When a Ga atom occupying a Sn lattice site in rhombohedral zinc hexafluorostannate (ZnSnF$_{6}$) (R$\bar{3}$) (substituted fraction x = 1/4) is calculated with hybrid DFT (HSE06), the total spin moment per cell is 1 μB and the max. atomic spin moment m$_{s}$ is 0.100 μB.

When CaMn2O4 (P-1) is calculated with r2SCAN+U, the calcium electric field gradient (V$_{zz}$) is 3.47 ×10²¹ V/m², the EFG asymmetry parameter η at the Ca site is 0.79, the magnitude of C$_{Q}$(Ca) is 3.43 MHz, the highest nuclear quadrupole resonance frequency of calcium is 0.685 MHz, the manganese electric field gradient (V$_{zz}$) is -2.14 ×10²¹ V/m² and the EFG asymmetry parameter η at the Mn site is 0.60.

When monoclinic C$_{16}$H$_{18}$ClNO$_{2}$ (P2$_{1}$) is calculated with hybrid DFT (HSE06), the theoretical smallest direct gap is 5.25 eV and the theoretical E$_{g}$^SOC is 5.25 eV.

We ran DFT (r2SCAN) on GaAl3N4 (I-42m) (temperature: 300) and found that its c-axis phonon thermal conductivity κ$_{ph}$ at room temperature (Boltzmann transport equation, r²SCAN meta-GGA) is 103.93 W/(m·K).

When hole carriers in orthorhombic Ba$_{2}$Ge (Pnma) is calculated with r2SCAN + spin-orbit coupling (remark: The undoped crystal's own electrons and holes change the coefficient by 10 μV/K or more up to 10¹⁸ per cm³ at 300 K, up to 10¹⁹ at 600 K and up to 10²⁰ at 900 K, and the second set's often at heavier doping and lower temperature too. Those values, of which some even have their sign reversed, hang on the gap, and on giving electrons and holes the same relaxation time. r2SCAN usually makes a gap too narrow. HSE06 gives these bands a gap of 0.33 eV), the thermoelectric power at 600 K and a carrier density of 1e+19 cm⁻³ is 210 μV K⁻¹, the thermoelectric power at 600 K and a carrier density of 1e+20 cm⁻³ is 181 μV K⁻¹ and the thermoelectric power at 600 K and a carrier density of 1e+21 cm⁻³ is 101 μV K⁻¹.

When orthorhombic HgZn$_{3}$SeTe$_{3}$ (Amm2) is calculated with DFT (r2SCAN), the reciprocal of the direction-averaged inverse hole effective mass is 0.171 mₑ.

When the Sr vacancy in double perovskite strontium yttrium tantalate (optimal growth conditions for forming the defect) is calculated with r2SCAN with HSE06 band edges, the defect formation energy ΔH$_{D}$,q (q = +2, E$_{F}$ = E$_{V}$) is 2.55 eV, the defect formation energy ΔH$_{D}$,q (q = +1, E$_{F}$ = E$_{V}$) is 2.61 eV, the defect formation energy ΔH$_{D}$,q (q = -1, E$_{F}$ = E$_{V}$) is 4.71 eV and the defect formation energy ΔH$_{D}$,q (q = -2, E$_{F}$ = E$_{V}$) is 6.07 eV.

We ran DFT (PBEsol) on RuNiAgAl2 (I4mm) (+1.5% biaxial strain in the (001) plane) and found that its ρ$_{0}$ × λ (∥ c) is 15.71 10⁻¹⁶ Ω m², its strain energy E$_{s}$ is 4.467 meV/atom and its average in-plane stress (tensile positive) is 3.495 GPa.

We ran r2SCAN+rVV10 with dielectric-dependent hybrid r2SCAN band edges on F-43m AgI(110) on P-4m2 InGaSb2(112) [zincblende (110)], fit 2 (remark: not checked against measurements) and found that its hole barrier from AgI into InGaSb$_{2}$ is -1.65 eV and its electron barrier from InGaSb$_{2}$ into AgI is 1.26 eV.

When the La vacancy in H-lanthanum borate (P2$_{1}$/m) (optimal growth conditions for forming the defect) is calculated with r2SCAN with HSE06 band edges (remark: further charges may be stable), the defect formation energy ΔH$_{D}$,q (q = +3, E$_{F}$ = E$_{V}$) is 6.15 eV, the defect formation energy ΔH$_{D}$,q (q = +1, E$_{F}$ = E$_{V}$) is 5.50 eV, the defect formation energy ΔH$_{D}$,q (q = -1, E$_{F}$ = E$_{V}$) is 7.19 eV, the defect formation energy ΔH$_{D}$,q (q = -2, E$_{F}$ = E$_{V}$) is 8.15 eV and the defect formation energy ΔH$_{D}$,q (q = -3, E$_{F}$ = E$_{V}$) is 10.06 eV.

When rhombohedral C$_{3}$H$_{9}$AlO$_{9}$ (R$\bar{3}$) is calculated with r2SCAN+rVV10, the n-type DOS effective mass is 5.0 mₑ, the electron effective density of states (Nc) at room temperature is 2.8e+20 cm^-3, the energy separation to the next conduction band is 0.08 eV, the m$_{h}$ is 12 mₑ, the hole DOS effective mass is 15 mₑ and the effective density of states for holes at room temperature is 1.5e+21 cm^-3.

When tetragonal Hf$_{3}$VCN$_{3}$ (I4mm) is calculated with DFT (PBEsol) (remark: not the ground state), the magnetization M is 0.13 Bohr magnetons per atom.

We ran DFT (r2SCAN) on the tetragonal La$_{3}$SnO$_{2}$(100) surface (I4/mmm) and found that its surface energy is 0.83 J m-2.

When an Al-on-N antisite in monoclinic Ca$_{3}$Al$_{2}$N$_{4}$ (C2/c) (on the 8f position with (x, y, z) = (0.12, 0.32, 0.02)) is calculated with r2SCAN with HSE06 band edges, the number of unpaired electrons (q = +4) is 0.00, the number of unpaired electrons (q = +2) is 0.00, the number of unpaired electrons (q = +1) is 1, the number of unpaired electrons (q = 0) is 2, the number of unpaired electrons (q = -1) is 1 and the number of unpaired electrons (q = -2) is 0.00.

We ran r2SCAN+rVV10 on orthorhombic NaAgC$_{5}$O$_{5}$·2H$_{2}$O (Pbcm) and found that its O 2p orbital occupancy per atom is 4.8 and its VBM-referenced center of mass of the occupied O 2p partial DOS is -4.27 eV.

When Y3Pd3Al8 (C2/m) is calculated with DFT (r2SCAN), the free-carrier plasma frequency is 3.06 eV, the rms Fermi velocity ⟨v_F²⟩^(1/2) is 4.53 ×10⁵ m/s, the ρλ is 25.3 ×10⁻¹⁶ Ω m², the ħω_p,min is 2.55 eV, the plasma frequency along the direction where it is highest is 3.82 eV and the ρ$_{0λ}$ along the best axis is 16.4 ×10⁻¹⁶ Ω m².

We ran r2SCAN+rVV10 with HSE06 band edges on Pnma IrSi(011) on Pm-3m Rb3AuO(100) (remark: this method failed a lab check: a barrier's change between two metals on one substrate) and found that its n-type barrier height is 0.0449 eV and its p-type barrier height is 0.928 eV.

When trigonal K$_{3}$Ca$_{2}$VF$_{9}$ (P$\bar{3}$m1) is calculated with hybrid DFT (HSE06), the theoretical band gap is 2.90 eV.

We ran r2SCAN+rVV10 on triclinic C$_{16}$H$_{20}$CuN$_{14}$ (P$\bar{1}$) and found that its avg. Bader charge (Cu) is 1.14 e, its avg. Bader charge (C) is 0.92 e, its avg. Bader charge (N) is -1.34 e and its avg. Bader charge (H) is 0.15 e.

When cubic trimolybdenum phosphide (Mo$_{3}$P) (Pm$\bar{3}$n) is calculated with PET-MAD-S 1.6 (machine-learned potential), the ΔH$_{f}$ is -0.14 eV atom⁻¹.

When Zr4Ga2S (Pbam) is calculated with r2SCAN, for the best-conducting or the mean polarisation (remark: above a zero of ε1 at 1.67 eV that is too damped to count), the energy ħω_pl of the lowest plasma resonance (highest-conductivity or mean polarisation) is 17.23 eV.

We ran DFT (PBEsol) on orthorhombic In$_{2}$Al$_{2}$N$_{3}$As (Pmm2) (remark: without LO-TO splitting) and found that its top zone-centre optical mode is 616 cm^-1.

When BeB2CN4 (P-6) is calculated with hybrid DFT (HSE06), the theoretical band gap is 3.42 eV.

We ran DFT (r2SCAN) on the orthorhombic Ti$_{4}$GeSi$_{7}$(011) surface (I2$_{1}$2$_{1}$2$_{1}$) (outermost layer TiSi$_{2}$, subsurface TiGeSi and, on the other side, outermost layer TiSi$_{2}$, subsurface TiSi$_{2}$ and TiGeSi) and found that its mean surface excess energy per unit area is 1.96 J m-2 and its average of the principal surface stresses (mean of both faces, tension positive) is 1.8 N/m.